We ran r2SCAN on Pt3TiSc2 (#71) and found that its absorption cross section per particle volume (C_abs/V) for a small sphere immersed in water, 400 to 700 nm is 16 μm²/μm³ and its absorption cross section per particle volume (C_abs/V) for a small sphere immersed in water, 700 to 1350 nm is 5.0 μm²/μm³.
We ran r2SCAN on Mg2ScCa (#123) and found that its absorption cross section per particle volume (C_abs/V) for a small sphere immersed in water, 400 to 700 nm is 27 μm²/μm³ and its absorption cross section per particle volume (C_abs/V) for a small sphere immersed in water, 700 to 1350 nm is 8.6 μm²/μm³.
When Al3AgMg3Ge2 (#189) is calculated with r2SCAN, the absorption cross section per particle volume (C_abs/V) for a small sphere immersed in water, 400 to 700 nm is 8.0 μm²/μm³ and the absorption cross section per particle volume (C_abs/V) for a small sphere immersed in water, 700 to 1350 nm is 2.7 μm²/μm³.
We ran r2SCAN on Pt3PdSr4 (#25) and found that its absorption cross section per particle volume (C_abs/V) for a small sphere immersed in water, 400 to 700 nm is 16 μm²/μm³ and its absorption cross section per particle volume (C_abs/V) for a small sphere immersed in water, 700 to 1350 nm is 6.3 μm²/μm³.
We ran r2SCAN on Au2La2Ca (#127) and found that its absorption cross section per particle volume (C_abs/V) for a small sphere immersed in water, 400 to 700 nm is 37 μm²/μm³ and its absorption cross section per particle volume (C_abs/V) for a small sphere immersed in water, 700 to 1350 nm is 5.7 μm²/μm³.
When GaTa4Si (#124) is calculated with r2SCAN, the absorption cross section per particle volume (C_abs/V) for a small sphere immersed in water, 400 to 700 nm is 12 μm²/μm³ and the absorption cross section per particle volume (C_abs/V) for a small sphere immersed in water, 700 to 1350 nm is 4.8 μm²/μm³.
We ran r2SCAN on Sr5Al5Sb (P-6m2) and found that its absorption cross section per particle volume (C_abs/V) for a small sphere immersed in water, 400 to 700 nm is 16 μm²/μm³ and its absorption cross section per particle volume (C_abs/V) for a small sphere immersed in water, 700 to 1350 nm is 4.1 μm²/μm³.
We ran r2SCAN on RuNbP (#62) and found that its absorption cross section per particle volume (C_abs/V) for a small sphere immersed in water, 400 to 700 nm is 9.4 μm²/μm³ and its absorption cross section per particle volume (C_abs/V) for a small sphere immersed in water, 700 to 1350 nm is 2.7 μm²/μm³.